First-principles data

D019 Mn₃Ge; PBEsol (remark: without LO-TO splitting); highest zone-center phonon 311 cm⁻¹
CaV₀.₈₇₅Zr₀.₁₂₅O₃ in Pnma, No. 62, disordered solid solution; r2SCAN+U; mean nearest neighbour distances (V–O) 1.94 Å; mean nearest neighbour distances (Zr–O) 2.06 Å
Mg4RuIrGe2 in P-6m2; r2SCAN; plasma energy 5.1 eV; root mean square Fermi speed 0.56 ×10⁶ m/s; states of both spins at Fermi level 0.55 per eV per atom; electron phonon coupling lambda 0.58; transport electron phonon coupling 0.73; phonon energy below which half of the transport coupling lies 10 meV
KBePO₄ in Pna2₁, No. 33, Ga incorporated on the Be sublattice, growth conditions giving the lowest defect formation energy; r2SCAN with HSE06 band edges; formation energy with Fermi level at valence band top (charge +1) -2.98 eV; formation energy with Fermi level at valence band top (charge 0) 1.98 eV; formation energy with Fermi level at valence band top (charge -1) 6.46 eV
RbMg(CO₃)F in P-62m, No. 189; r2SCAN; field gradient Vzz (Rb) -2.74 ×10²¹ V/m²; field gradient's asymmetry (Rb) 0.02; quadrupole coupling size (Rb) 8.86 MHz; highest NQR line (Rb) 4.43 MHz; field gradient Vzz (Mg) -1.11 ×10²¹ V/m²; field gradient's asymmetry (Mg) 0.25
Tm5ZrMnCo9Si2 in R3m; r2SCAN (remark: 4f moments left out; the magnetic order is undecided); magnetic moment 0.00 μB per atom
KLi2PS4 in I-42m, on the lattice of KLi2AsS4; HSE06; lowest optical phonon at the zone centre (negative if imaginary) 87.17 cm⁻¹
C₂H₃MnN₉O in P2₁/c, No. 14; r2SCAN+rVV10; mean spins with what they induce (Mn) 5 μB
AlSb(110) (F-43m)/LaGaO₃(001) (Pnma) junction; r2SCAN+rVV10; work of separation 1.37 J/m²; shortest distance across 1.75 Å; interface dipole 0.88 eV
Hf₃Ni₂Cu in P4/mmm, No. 123; HSE06; lowest optical phonon at the zone centre (negative if imaginary) 36.08 cm⁻¹
2H-MoS₂ in P6₃/mmc, No. 194, P incorporated on the S sublattice adjacent to Ti incorporated on the Mo sublattice; HSE06; net spin moment (charge -1) 0 μB; net spin moment (charge -2) 1 μB
La2CuN2F2 in I4/mmm; r2SCAN; states at the Fermi level per eV per atom of its element (La 5d) 0.077; states at the Fermi level per eV per atom of its element (La 4f) 0.017; states at the Fermi level per eV per atom of its element (Cu 3d) 0.19; states at the Fermi level per eV per atom of its element (N 2p) 0.14; states at the Fermi level per eV per atom of its element (F 2p) 0.005
SrMg6InGa in P4mm; r2SCAN; calculated band gap 0.00 eV
Cr₅Rh₆Sb in C2/m, No. 12; r2SCAN; nearest neighbours (Cr–Rh) 2.63 Å; nearest neighbours (Cr–Cr) 2.65 Å; nearest neighbours (Rh–Sb) 2.70 Å
Sn₂HgZn₂Te₅ in R3m, No. 160; AK13; electron effective mass 0.82 electron masses
Sr₂HfTaO₆ in Fm-3m, No. 225; r2SCAN; colour CIELAB (L*) 20; colour CIELAB (a*) 33; colour CIELAB (b*) -10; colour CIELAB (C*) 34